Computed values

Crystal, Symmetry, System, Method, Result
Ba5Al5Si (0001), No. 187, "outermost layer a half-occupied layer of Ba, subsurface BaAl", DFT-r2SCAN, electron work function 2.41 eV
Ba2CuZnO2Se2, P3m1, -, DFT-r2SCAN, calculated band gap 0.00 eV
Al3H7S, No. 156, -, r2SCAN + SOC, VB spin splitting 32 meV; conduction-electron spin splitting 2 meV
MnRhTe, No. 216, -, MACE-MPA-0 (machine-learned potential), lowest zone-center optical phonon frequency (negative if imaginary) 167.4 cm^-1
BaMg5Bi4, No. 164, "Li replacing Mg (Li_Mg), Wyckoff position 1b at (0, 0, 0.5), most favourable chemical potential limit for the defect", r2SCAN+rVV10 with HSE06 band edges, defect formation energy of the 0 charge state for E_F at the valence band edge 0.42 eV; defect formation energy of the -1 charge state for E_F at the valence band edge 0.43 eV
TiSnO4, No. 30, -, DFT-r2SCAN, bulk elastic modulus 205 GPa
Er2Te5O13, No. 2, -, r2SCAN+rVV10 shifted to the HSE06 gap, refractive index in the long-wavelength limit 2.09; electronic contribution to the dielectric constant 4.35; RI at 589 nm 2.15; long-wavelength Δn 0.060; birefringence value (Δn) at λ = 589 nm 0.069; V_d 25
Hf2SnS5Se, No. 156, -, SevenNet-0+D3(BJ) (machine-learned potential), Hill shear modulus 22.56 GPa; Hill Young's modulus E_H 57.62 GPa; single-crystal elastic constant C11 124.6 GPa; single-crystal elastic constant C12 38.37 GPa; single-crystal elastic constant C13 17.43 GPa; single-crystal elastic constant C33 45.71 GPa